Simulation summary

SevenNet-l3i5 (machine-learned potential) predicts that Pb4As2ClBr (P2/m) has a unit cell volume of 243.2 Å³, a number of formula units Z of 1 and a volume per atom of 30.41 Å³.
DFT-PBEsol predicts that NaInSeTe (C2/m) has a unit cell volume (Z = 4) of 441.8 Å³ and a volume per atom of 27.62 Å³.
DFT-r2SCAN predicts that Ca3Ti2O7 (Cmcm) has a unit cell volume of 570.7 Å³ and a number of atoms in the cell of 48.
r²SCAN+U+rVV10 gives HgFeCl$_2$ (mercury iron chloride) (C2/m, no. 12) a unit cell volume of 196.2 Å³ and a number of formula units Z of 2.
DFT (LDA) gives intermetallic Mn$_2$FeNi$_3$ (P4/mmm, no. 123) (remark: doubtful) a unit cell volume of 60.33 Å³, a number of atoms in the cell of 6 and a volume per atom of 10.05 Å³.
DFT (LDA) gives intermetallic InAl (Cmmm, no. 65) a unit cell volume (4 atoms) of 82.27 Å³.
r²SCAN+rVV10 gives PdGeS$_4$ (P2/m, no. 10) a unit cell volume (Z = 1) of 118.0 Å³.
DFT-r2SCAN predicts that Na$_3$LiFe$_4$O$_8$ (sodium lithium iron oxide) (P4$_3$32, no. 212) has a unit cell volume (64 atoms) of 645.1 Å³ and a volume per atom of 10.08 Å³.
DFT-r2SCAN gives intermetallic TiCo$_4$BeGa$_2$ (P4/mmm, no. 123) a unit cell volume of 90.16 Å³ and a number of atoms in the cell of 8.
PET-MAD-S 1.6 (machine-learned potential) predicts that Pb$_5$S$_4$Se (I4/m, no. 87) has a unit cell volume of 546.2 Å³ and a number of formula units Z of 2.
r²SCAN+rVV10 predicts that SrCd$_3$O$_4$ (strontium cadmium oxide) (Pm-3m, no. 221) has a unit cell volume of 110.8 Å³, a number of atoms in the cell of 8 and a volume per atom of 13.85 Å³.
HSE12 predicts that CaMg2Au3 (P4/mmm) has a unit cell volume (Z = 1) of 118.4 Å³.
DFT-PBE gives CsPbCl$_3$ (cesium lead chloride) (Amm2, no. 38) a unit cell volume of 735.0 Å³ and a number of formula units Z of 4.
DFT-HSE06 gives full-Heusler Li$_2$CaSn a unit cell volume (16 atoms) of 331.2 Å³ and a volume per atom of 20.70 Å³.
MACE-MPA-0 (machine-learned potential) predicts that Zn2AlGa3O8 (R-3m) has a unit cell volume (hexagonal axes) of 443.3 Å³ and a number of formula units Z of 3.
vdW-DF3-opt2 gives β-HfB$_2$O$_5$ a unit cell volume (32 atoms) of 272.6 Å³.